Computed values

hybrid DFT (HSE06) run on Cu2AuAlS4 in I-42m finished: calculated energy band gap = 0.00 eV
DFT (r2SCAN) run on Sn3ZnMg4 in P4/mmm finished: calculated energy band gap = 0.00 eV
DFT (r2SCAN) run on Cr3V4 in Cm, (010) facet, 7.2 Å slab finished: calculated energy band gap = 0.00 eV
hybrid DFT (HSE06) run on MoHfN2 in Pmmn finished: calculated energy band gap = 0.00 eV
HSE06@PBE run on hafnium disulfide (HfS2), 2D sheet finished: calculated energy band gap = 2.27 eV
vdW-DF2 run on strontium digallide (SrGa2) in P6/mmm, cell parameters taken from LaGa2 finished: calculated energy band gap = 0.00 eV
DFT (r2SCAN) run on HfTa2AsP2 in Amm2 finished: calculated energy band gap = 0.00 eV
WC run on bcc Fe in Im-3m, -2.4% uniaxial strain along [111], other dimensions held finished: calculated energy band gap = 0.00 eV [experiment: unstrained Fe (Im-3m): band gap = 0 eV (a metal, no gap)]
hybrid DFT (HSE06) run on CuGaTeS in Cc finished: calculated energy band gap = 1.68 eV
r2SCAN0 run on C5H4N2O3Se2 in P-1, on the lattice of C5H4N2O3S2 finished: calculated energy band gap = 3.83 eV
hybrid DFT (HSE06) run on Mo2Hg2TeO9 in P21/c finished: calculated energy band gap = 2.93 eV
r2SCAN+rVV10 run on cadmium hydroxybromide (Cd(OH)Br) in P63mc finished: calculated energy band gap = 2.15 eV
hybrid DFT (HSE06) run on TcBi3BaNa2O13 in P-3 finished: calculated energy band gap = 2.67 eV
hybrid DFT (HSE06) run on BiKSeTe in R3m, (11-20) facet, 4.4 Å slab finished: calculated energy band gap = 2.48 eV
hybrid DFT (HSE06) run on NpCeNa2N4 in P2/m finished: calculated energy band gap = 2.17 eV
DFT (r2SCAN) run on VMnFeSi in F-43m finished: calculated energy band gap = 0.00 eV
DFT-PBEsol run on InSc6N7 in R-3 finished: calculated energy band gap = 0.61 eV
DFT (r2SCAN) run on Sr3TeO4Br2 in Amm2 finished: calculated energy band gap = 3.93 eV
hybrid DFT (HSE06) run on AmNaCs2Cl6 in Fm-3m finished: calculated energy band gap = 3.01 eV
hybrid DFT (HSE06) run on Bi2In2Se5 in P-3m1 finished: calculated energy band gap = 0.00 eV
M05-2X run on Bi2S2Te in C2/m finished: calculated energy band gap = 3.77 eV
HSEsol run on YLiBr4 in P2/m finished: calculated energy band gap = 4.23 eV
hybrid DFT (HSE06) run on barium zirconium selenide (BaZrSe3) in C2221 finished: calculated energy band gap = 0.13 eV
hybrid DFT (HSE06) run on PuRbO4 in P21/c finished: calculated energy band gap = 3.20 eV